r²SCAN predicts that Ir2Y2Sr (I4/mmm, #139) has an E_hull of 83 meV/atom, an atomisation energy per atom of 5.47 eV atom⁻¹, a D(EF) of 0.33 per eV per atom, an unrenormalised electronic heat capacity coefficient of 3.90 mJ/(mol K²), a volumetric mass density of 8.39 g/cc and an energy of formation including the spin-orbit interaction of -0.590 eV atom⁻¹.
r²SCAN predicts that Ga5Pd3Ba2 (Ibam, #72) has an E_hull of 33 meV/atom, an atomisation energy per atom of 3.71 eV atom⁻¹, a D(EF) of 0.42 per eV per atom, an unrenormalised electronic heat capacity coefficient of 10.0 mJ/(mol K²) and a volumetric mass density of 7.30 g/cc.
r²SCAN predicts that Sr2Pt4ZnSb3 (P-4m2) has an E_hull of 15 meV/atom, an atomisation energy per atom of 4.40 eV atom⁻¹, a D(EF) of 0.38 per eV per atom, an unrenormalised electronic heat capacity coefficient of 9.0 mJ/(mol K²), a volumetric mass density of 10.3 g/cc and an energy of formation including the spin-orbit interaction of -0.830 eV atom⁻¹.
r²SCAN gives IrTaSi (P21/m, #11) an E_hull of 47 meV/atom, an atomisation energy per atom of 7.42 eV atom⁻¹, a D(EF) of 0.32 per eV per atom, an unrenormalised electronic heat capacity coefficient of 2.22 mJ/(mol K²), a volumetric mass density of 15.08 g/cc and an energy of formation including the spin-orbit interaction of -0.825 eV atom⁻¹.
r²SCAN predicts that Ga7Cu2Sr3 (R-3m, #166) has an E_hull of 109 meV/atom, an atomisation energy per atom of 3.13 eV atom⁻¹, a D(EF) of 0.37 per eV per atom, an unrenormalised electronic heat capacity coefficient of 10.6 mJ/(mol K²) and a volumetric mass density of 6.04 g/cc.
r2SCAN+U gives Ni2TeO6 (P42/mnm) an E_hull of 69 meV/atom, a D(EF) of 0.17 per eV per atom, an unrenormalised electronic heat capacity coefficient of 3.60 mJ/(mol K²), a volumetric mass density of 6.22 g/cc and an energy of formation including the spin-orbit interaction of -1.032 eV atom⁻¹.
r²SCAN predicts that Zn5Zr2Sc (I4/mmm, #139) has an E_hull of 64 meV/atom, an atomisation energy per atom of 3.16 eV atom⁻¹, a D(EF) of 0.46 per eV per atom, an unrenormalised electronic heat capacity coefficient of 8.64 mJ/(mol K²) and a volumetric mass density of 6.76 g/cc.
r²SCAN gives Ca2Pt4P3 (I-4m2) an E_hull of 12 meV/atom, an atomisation energy per atom of 5.18 eV atom⁻¹, a D(EF) of 0.58 per eV per atom, an unrenormalised electronic heat capacity coefficient of 12.24 mJ/(mol K²), a volumetric mass density of 9.86 g/cc and an energy of formation including the spin-orbit interaction of -1.038 eV atom⁻¹.
r²SCAN predicts that Nb3Ti7 (Immm, #71) has an E_hull of 67 meV/atom, an atomisation energy per atom of 5.14 eV atom⁻¹, a D(EF) of 1.21 per eV per atom, an unrenormalised electronic heat capacity coefficient of 28.6 mJ/(mol K²) and a volumetric mass density of 5.85 g/cc.
r²SCAN gives ZnPt2CoSc4 (R-3m, #166) an E_hull of 5 meV/atom, an atomisation energy per atom of 5.08 eV atom⁻¹, a D(EF) of 0.41 per eV per atom, an unrenormalised electronic heat capacity coefficient of 7.68 mJ/(mol K²), a volumetric mass density of 8.29 g/cc and an energy of formation including the spin-orbit interaction of -0.865 eV atom⁻¹.
r2SCAN+rVV10 predicts that Ta4NiS8 (P-3m1, #164) has an E_hull of 65 meV/atom, an atomisation energy per atom of 5.96 eV atom⁻¹, a D(EF) of 0.17 per eV per atom, an unrenormalised electronic heat capacity coefficient of 5.2 mJ/(mol K²), a volumetric mass density of 7.42 g/cc and an energy of formation including the spin-orbit interaction of -1.122 eV atom⁻¹.
r²SCAN predicts that Au10Ag2Sr (Fmmm, #69) has an E_hull of 50 meV/atom, an atomisation energy per atom of 3.42 eV atom⁻¹, a D(EF) of 0.22 per eV per atom, an unrenormalised electronic heat capacity coefficient of 6.8 mJ/(mol K²), a volumetric mass density of 15.01 g/cc and an energy of formation including the spin-orbit interaction of -0.198 eV atom⁻¹.
r2SCAN+rVV10 gives BiInCa2As (P21/m, #11) an E_hull of 34 meV/atom, an atomisation energy per atom of 3.46 eV atom⁻¹, a D(EF) of 0.17 per eV per atom, an unrenormalised electronic heat capacity coefficient of 2.00 mJ/(mol K²), a volumetric mass density of 5.67 g/cc and an energy of formation including the spin-orbit interaction of -0.916 eV atom⁻¹.
r2SCAN+rVV10 gives MgLa3O (Cmmm, #65) an E_hull of 52 meV/atom, an atomisation energy per atom of 4.75 eV atom⁻¹, a D(EF) of 0.78 per eV per atom, an unrenormalised electronic heat capacity coefficient of 9.15 mJ/(mol K²) and a volumetric mass density of 5.63 g/cc.
r²SCAN predicts that Cu3PtLa2 (Fmmm, #69) has an E_hull of 26 meV/atom, an atomisation energy per atom of 4.71 eV atom⁻¹, a D(EF) of 0.78 per eV per atom, an unrenormalised electronic heat capacity coefficient of 11.10 mJ/(mol K²), a volumetric mass density of 8.71 g/cc and an energy of formation including the spin-orbit interaction of -0.501 eV atom⁻¹.
r2SCAN+rVV10 gives Rb4AgU3S8 (R-3m) an E_hull of 43 meV/atom, an atomisation energy per atom of 4.65 eV atom⁻¹, a D(EF) of 0.25 per eV per atom, an unrenormalised electronic heat capacity coefficient of 9.3 mJ/(mol K²), a volumetric mass density of 5.37 g/cc and an energy of formation including the spin-orbit interaction of -1.576 eV atom⁻¹.